r2SCAN with HSE06 band edges gives a V(O) center in orthorhombic MgTa2O6 [Pbcn] (crystallographic site 8d, x/a = 0.08, y/b = 0.12, z/c = 0.59) a unpaired electrons (charge +2) of 0.00, a unpaired electrons (charge +1) of 1, a unpaired electrons (charge 0) of 0.00 and a unpaired electrons (charge -1) of 1.
r2SCAN with HSE06 band edges predicts that a Cr(Y) center in monoclinic Y(SeO3)F [P21/m] has a unpaired electrons (charge +2) of 1, a unpaired electrons (charge +1) of 2, a unpaired electrons (charge 0) of 3, a unpaired electrons (charge -1) of 4 and a unpaired electrons (charge -2) of 5.
r2SCAN with HSE06 band edges predicts that a La(Sr) center in monoclinic Sr3CaHf4O12 [Pm] (Wyck. 1a, frac. coords. 0.48 0 0.51) (remark: further charges may be stable) has a unpaired electrons (charge +1) of 0.00 and a unpaired electrons (charge 0) of 1.
r2SCAN+rVV10 with HSE06 band edges gives a V(O) center in triclinic C10H12CdN4O4 [P-1] (2i site at (0.13, 0.29, 0.89)) a unpaired electrons (charge +2) of 0.00, a unpaired electrons (charge 0) of 0.00 and a unpaired electrons (charge -1) of 1.
r2SCAN with HSE06 band edges predicts that N vacancy in Sr3GaN3 [P63/m] (remark: further charges may be stable) has a unpaired electrons (charge +2) of 1 and a unpaired electrons (charge +1) of 0.00.
r2SCAN+rVV10 with HSE06 band edges gives a Zr(Sc) center in orthorhombic ScInS3 [Cmc21] a unpaired electrons (charge +1) of 0.00, a unpaired electrons (charge 0) of 1 and a unpaired electrons (charge -1) of 0.00.
r2SCAN with HSE06 band edges gives Na vacancy in Na8GeAs4 [Fd-3m] (site 16c at 0 0 0) (remark: further charges may be stable) a unpaired electrons (charge +3) of 0.00, a unpaired electrons (charge 0) of 1 and a unpaired electrons (charge -1) of 0.00.
r2SCAN with HSE06 band edges predicts that a Ni(Al) center in hexagonal Al5C3N [P63/mmc] (Wyckoff position 4f (1/3, 2/3, 0.05)) has a unpaired electrons (charge +1) of 2, a unpaired electrons (charge 0) of 3, a unpaired electrons (charge -1) of 2, a unpaired electrons (charge -2) of 1 and a unpaired electrons (charge -3) of 0.00.